rhombohedral UTi4N5 (space group R-3m) / r2SCAN / crystal density: 8.05 g/cc / energy relative to the most stable decomposition products: 22 meV atom⁻¹ / cohesive energy of the solid: 6.65 eV per atom / N(E_F): 0.50 per eV per atom
rhombohedral Ba2PCl (space group R-3m), +4.5% uniaxial strain parallel to [1-100] / LDA (remark: doubtful) / ε(0): 18